Calculated properties

- BaScB$_2$O$_6$ (#148): r²SCAN electronic density of states near the Fermi level (within about 0.2 eV) 0.496 states/eV per atom
- LiUO2(AsO4)·4H2O (P4/n), electrons: r2SCAN with spin–orbit coupling (remark: The electrons are so heavy that they may hop rather than move in bands, which the calculation assumes) thermoelectric power at 600 K and a carrier density of 1e+18 cm⁻³ -890 μV/K, thermoelectric power at 600 K and a carrier density of 1e+19 cm⁻³ -692 μV/K, thermoelectric power at 600 K and a carrier density of 1e+20 cm⁻³ -494 μV/K, thermoelectric power at 600 K and a carrier density of 1e+21 cm⁻³ -299 μV/K
- Sr-Pd-Cu compound Sr$_2$PdCu$_2$ (#15): r²SCAN volume per atom 23 Å3/atom
- Sc-Nb-Zn compound ScNbZn$_4$ (#216): r²SCAN plasma energy ħω_p 3.35 eV, r.m.s. Fermi speed 4.54 ×10⁵ m/s, ρ$_{0λ}$ product 21.4 ×10⁻¹⁶ Ω m², degree of transport spin polarisation -28 %
- lanthanum silver silicide La$_3$Ag$_7$Si$_4$ (#12): r²SCAN plasma energy ħω_p 2.67 eV, r.m.s. Fermi speed 4.31 ×10⁵ m/s, ρ$_{0λ}$ product 31.2 ×10⁻¹⁶ Ω m², min. plasma freq. 2.00 eV, maximum plasma energy ħω_p 3.48 eV, ρλ product along the best axis 19.0 ×10⁻¹⁶ Ω m²
- Pd-Cu-Ag compound Pd$_2$Cu$_2$Ag$_7$ (#12): r²SCAN σ$_{abs}$/V for a small spherical nanoparticle in water at λ = 400–700 nm 26 μm²/μm³, σ$_{abs}$/V for a small spherical nanoparticle in water at λ = 700–1350 nm 4.6 μm²/μm³
- niobium manganese germanide Nb$_2$Mn$_3$Ge (#166), neutral Mn monovacancy ($\mathrm{V_{Mn}}$), 24-atom cell: revTPSS (remark: doubtful) total magnetization of the cell 13.58 Bohr magnetons
- SrPdSn2 (Cmcm): rev-vdW-DF2 electronic density of states near the Fermi level (within about 0.2 eV) 0.453 states/eV per atom
- zinc blende CdTe: B3LYP theoretical energy band gap 1.5 eV; vs expt.: band gap 1.5 eV (sphalerite, at Γ)
- Ta-Au compound TaAu (#63): GGA-PBEsol lowest optical-branch frequency at the BZ center (negative for an imaginary mode) 59.34 1/cm
- CsK(ClO$_4$)$_2$ (#166): r²SCAN net magnetization 0.0 μB per atom
- Hf-Ti-Mn-Rh compound HfTiMnRh (#99): r²SCAN Ti quadrupolar coupling magnitude 0.676 MHz, position of the highest-frequency peak in the titanium NQR spectrum 0.145 MHz, EFG V$_{zz}$ (Mn) 2.26 ×10²¹ V/m², asymmetry parameter of the electric field gradient at Mn 0.00, Mn quadrupolar coupling magnitude 18.0 MHz, position of the highest-frequency peak in the manganese NQR spectrum 5.41 MHz
- Pd-Au-Ga compound PdAuGa$_4$ (#141): r²SCAN unscreened Drude plasma frequency ħω_p 7.75 eV, lowest bare plasma energy over all polarisations 7.65 eV, lowest plasmon energy ħω_pl 14.49 eV, plasmonic quality factor −ε$_1$/ε$_2$ at 633 nm 0.80, fraction of incident sunlight absorbed by an opaque specimen 25 %, VLT (10 nm film) 29 %
- Sn$_3$As$_2$Se$_6$ (#147): r²SCAN volume per atom 29 Å3/atom
- C26H20O4 (P-1): r2SCAN+rVV10 stiffness matrix element C$_{45}$ -1.3 GPa, stiffness matrix element C$_{46}$ -1.1 GPa, stiffness matrix element C$_{56}$ 1.4 GPa
- Cu7O4(TeO4)2(SO4)2 (P-1): r²SCAN saturation magnetization 0.030 T, degree of spin polarisation at the Fermi energy 100 %